DFT results

r2SCAN gives ScMnIn5 [P4/mmm] a bare plasma frequency ωpl of 3.89 eV, a root mean square (RMS) electron velocity on the Fermi surface of 5.61 ×10⁵ m/s and an interconnect figure of merit ρλ of 19.3 ×10⁻¹⁶ Ω m².
r2SCAN gives InPt₄La [F4̄3m] a bare plasma frequency ωpl of 3.22 eV, a root mean square (RMS) electron velocity on the Fermi surface of 3.98 ×10⁵ m/s and an interconnect figure of merit ρλ of 20.1 ×10⁻¹⁶ Ω m².